- cubic La(100)/mullite-type Bi₂Al₄O₉(010) interface: r2SCAN+rVV10 (remark: this method failed a lab check: work of separation) ideal work of separation (W_sep) 3.52 J m-2
- hexagonal Hf₅Al₃N(10-10)/hexagonal WC(10-11) interface: r2SCAN+rVV10 ideal work of separation (W_sep) 3.80 J m-2, shortest interfacial contact distance 2.06 angstrom, Φ(Hf₅Al₃N) − Φ(WC) 0.42 eV
- fluorite-type PtIn₂(111)/orthorhombic ZrSi(010) interface: r2SCAN+rVV10 ideal work of separation (W_sep) 1.62 J m-2, shortest interfacial contact distance 2.49 angstrom, Φ(PtIn₂) − Φ(ZrSi) -0.34 eV
- Cmcm SrSn(010) on P-6m2 WC(11-20): r2SCAN+rVV10 ideal work of separation (W_sep) 2.23 J m-2, shortest interfacial contact distance 2.58 angstrom, Φ(SrSn) − Φ(WC) -2.59 eV
- Cu(111) on Y2Si2O7(111) (thortveitite structure): r2SCAN+rVV10 (remark: this method failed a lab check: a work of adhesion's change between two substrates) separation work 0.75 J m-2, adhesion energy Wad (capped at twice the metal's surface energy) 0.75 J m-2, wetting angle θ 127 °
- 2L-ZrS₃: r2SCAN+rVV10 (remark: this method failed a lab check: work of separation) work of adhesion (Wad) 0.321 J m-2
- P-6m2 WN(10-12) on P6/mmm YSi2(10-10): r2SCAN+rVV10 ideal work of separation (W_sep) 3.75 J m-2, shortest interfacial contact distance 2.53 angstrom, Φ(WN) − Φ(YSi₂) -0.193 eV
- orthorhombic CaBr₂(100)/monoclinic Ba₃As₁₄(011) interface: r2SCAN+rVV10 ideal work of separation (W_sep) 0.31 J m-2, shortest interfacial contact distance 3.13 angstrom, interface dipole Δ 0.99 eV